Task: estimate the DFT (PBEsol) result for a neutral As-on-B antisite in Ta₃B₂As in #194 (cell size N_atoms = 36).
Answer: density of states N(E) averaged over approximately EF ± 0.4 eV 0.243 states/eV per atom

Q: What does optB86b-vdW give for calomel (HgCl)?
A: The formation energy is -0.7 eV atom⁻¹.
In the lab, it shows a formation enthalpy of -264.9 kJ/mol for Hg2Cl2, or -0.6864 eV/atom (calomel, 298.15 K).

Q: What does r2SCAN meta-GGA give for antiperovskite RhMn₃N in #221?
A: The λ_dip (reflectance) is 510 nm and the R_min at the reflectivity dip is 50 %.

Task: estimate the r2SCAN meta-GGA result for Y3MgRu in Fmmm (remark: elastically unstable).
Answer: crystallographic density Dx 4.97 g/cm³

Task: estimate the r2SCAN meta-GGA result for Sr3Ca3Ag4 in Amm2.
Answer: C11 37.6 GPa, C12 25.2 GPa, C13 25.0 GPa, C22 46.9 GPa, C23 18.0 GPa and C33 44.1 GPa

Q: What does AMSET (on r2SCAN's bands) give for rock-salt BaTe in Fm-3m?
A: The photodiode electron mobility μn is 24.8 cm²/Vs and the hole mobility in the photodiode is 15.3 cm²/Vs.

Q: What does DFT (PBEsol) give for a (010)-oriented surface of Ru₂WV₃ in #65 (19.1-Å-thick slab)?
A: The work function is 4.8 eV.

Task: estimate the r2SCAN+U result for LiFe(HPO3)2 in I-42d.
Answer: valence-band separation Ev1 − Ev2 within the VBM spin channel 0.00 eV

Q: What does r2SCAN meta-GGA give for CrFe5Co6 in Immm?
A: The total magnetic moment per atom is 2.3 μB/atom.

Task: estimate the r2SCAN+rVV10 and r2SCAN result for Ba2MgAl2As4 in C2/m.
Answer: αe 0.897, polaron binding energy for electrons 22 meV, polaronic electron mass 0.40 m_e and average ħω_LO 24 meV

Q: What does HISS give for a (001)-oriented surface of Ag₂SrTe₂ in #15 (10.1-Å-thick slab)?
A: The calculated lowest direct band-gap energy E_dir is 2.640 eV.

Q: What does MACE-MPA-0 (machine-learned potential) give for AlNb₄SiC₂ in #187?
A: The bulk modulus is 174 GPa.

Task: estimate the r2SCAN meta-GGA result for Ni₅ScB₂ in #71.
Answer: calculated VBM–CBM gap 0.0 eV

Q: What does the study of adsorption in HSE06 (starting from r2SCAN's structures) give for a (001)-oriented surface of scheelite-type WBaO₄?
A: The ΔE_ads(OH) at the HSE06 level is 2.27 eV.

Task: estimate the r2SCAN with hybrid band edges result for the interface between a-TiO₁.₇₁N₀.₁₉ and 4H-SiC (remark: a learned potential made the glass).
Answer: hole barrier height 1.411 eV

Task: estimate the linear response in r2SCAN result for AlBe₉Co₂ in #115.
Answer: r2SCAN electron-phonon coupling strength 0.24

Q: What does MACE-MPA-0 (machine-learned potential) give for Mn4FeGe in Cmmm?
A: The isotropic shear modulus μ (Hill approximation) is 74.11 GPa, the VRH Young's modulus is 196.4 GPa, the isotropic Poisson ratio (VRH) is 0.325, the polycrystalline longitudinal sound velocity is 5.821 km/s, the S-wave velocity of the polycrystalline material is 2.962 km/s and the elastic-constant Debye temperature TD is 439.0 K.

Task: estimate the r2SCAN+rVV10 result for Sr2Se3 in C2/c.
Answer: bulk modulus 42 GPa

Q: What does r2SCAN+rVV10 give for Rb₄GeP₄S₁₂ in #15?
A: The C44 is 5.7 GPa, the C55 is 10.0 GPa, the C66 is 6.5 GPa, the C15 is 0.9 GPa, the C25 is 1.7 GPa and the C35 is 1.7 GPa.

Q: What does r2SCAN meta-GGA give for Liᵢ diffusion in rhombohedral AlLaO₃ (charge state +1) (remark: this method missed its lab check)?
A: The three-dimensional diffusion barrier is 0.66 eV.

Q: What does HSE06 hybrid DFT give for UTlNaF₆ in #163?
A: The calculated VBM–CBM gap is 3.5 eV.

Q: What does r2SCAN with the coupling to phonons give for ZnZr₃O in #63?
A: The electronic heat capacity coefficient γel (r2SCAN functional) is 10.65 mJ/(mol K²).

Q: What does r2SCAN meta-GGA give for RhNb₃C in #63?
A: The ρλ along the worst axis is 14.6 ×10⁻¹⁶ Ω m².

Q: What does r2SCAN meta-GGA give for Mo₂VZrN₄ in #10 (P2/m configuration, 67% heteroatomic pairs)?
A: The density of states N(E) averaged over approximately EF ± 0.4 eV is 0.448 states/eV per atom and the total energy with respect to the P2/m configuration with 44% unlike-atom pairs is -3.915 meV atom⁻¹.

Task: estimate the r2SCAN meta-GGA result for an isolated Pt solute atom in δ′-NbN.
Answer: solution energy of Pt on the Nb site 3.81 eV, solution energy of Pt on the Nb site at saturation 4.24 eV and Pt_Nb defect relaxation volume ΔV_rel 2.9 Å^3

Q: What does r2SCAN meta-GGA give for TiCs₂F₇ in #15?
A: The Ti–F nearest-neighbor distance is 1.87 Å and the Cs–F nearest-neighbor distance is 2.94 Å.

Q: What does r2SCAN meta-GGA give for GaFeRh₂ in #225?
A: The unscreened free-carrier plasma energy ħω_p is 4.47 eV, the lowest volume plasmon energy Ep is 14.90 eV, the solar absorptance of an opaque sample is 46 %, the VLT (10 nm film) is 16 % and the ⟨ε2^inter⟩ (800–2500 nm) is 15.

Task: estimate the r2SCAN meta-GGA result for a (102)-oriented surface of ω-phase Al₇Cu₂Fe (spin-unpolarized).
Answer: work function 4.2 eV

Q: What does HSE06+SOC give for BiCa₄NTe in #63?
A: The thermopower of the undoped material at 600 K assuming DOS-proportional scattering is 108 μV K⁻¹ and the thermopower of the undoped material at 900 K assuming DOS-proportional scattering is 14 μV K⁻¹.

Q: What does r2SCAN meta-GGA give for VTi₃N₄ in #221?
A: The bulk modulus is 289 GPa.

Q: What does r2SCAN with HSE06 band edges give for As at the Se position in Ag₃PSe₄ in #31 (4b site (0.23, 0.64, 0.5), under growth conditions most favorable to the defect) (remark: further charges may be stable)?
A: The defect formation energy at the valence band maximum (q = 0) is 1.41 eV and the defect formation energy at the valence band maximum (q = -1) is 2.23 eV.

Q: What does r2SCAN meta-GGA give for BaSO₄ in #141?
A: The electron effective mass is 0.86 m_e.